[LDA] CuSO4 (F-43m): unit cell volume (Z = 4) = 466.8 Å³, volume per atom = 19.45 Å³
[PET-OMAD-S (machine-learned potential)] GeBi2SeTe3 (Imm2): unit cell volume (14 atoms) = 443.5 Å³, volume per atom = 31.68 Å³
[r2SCAN0] Ba16CuHf3O24 (P-1): unit cell volume (44 atoms) = 785.8 Å³
[MACE-MPA-0 (machine-learned potential)] In6GaP2Sb5 (R3m): unit cell volume (hexagonal axes) = 1362 Å³, number of formula units Z = 3
[vdW-DF2] CaB4 (Pnma): unit cell volume = 201.4 Å³, number of formula units Z = 4, volume per atom = 10.07 Å³
[r2SCAN+rVV10] Ge2TeS3 (C2): unit cell volume = 317.8 Å³, number of formula units Z = 2
[r2SCAN] AlMo4 (I4/m): unit cell volume = 154.2 Å³, number of atoms in the cell = 10, volume per atom = 15.42 Å³
[r2SCAN] In2SbTe (P4/mmm): unit cell volume (4 atoms) = 116.1 Å³, volume per atom = 29.03 Å³
[r2SCAN+rVV10] MgHgTe2 (R3m): unit cell volume (hexagonal axes) = 408.6 Å³, number of formula units Z = 3, volume per atom = 34.05 Å³
[PET-OMAD-S (machine-learned potential)] TaW (Pmm2): unit cell volume (8 atoms) = 135.1 Å³
[r2SCAN+U] Y11GaW12O48 (Cm): unit cell volume (144 atoms) = 1816 Å³
[r2SCAN] Sc2FeIr (Fm-3m): unit cell volume (Z = 4) = 266.2 Å³